Calculated properties

Crystal; Symmetry; Theory; Result
Ti2P2As3I3; Cm, monoclinic; LDA; cell volume V (20 atoms) 478.6 Å³
Y3HoN4; Pm-3m, cubic; PBEsol; "unit cell volume (Z = 1) 113.6 Å³; volume per atom 14.20 Å³"
Ca3ZnO4; P-43m, cubic; LDA; cell volume V (Z = 1) 121.3 Å³
Ag (metallic silver); -; r2SCAN; "volume of the unit cell 69.15 Å³; number of atoms in the cell 4; volume per atom 17.29 Å³"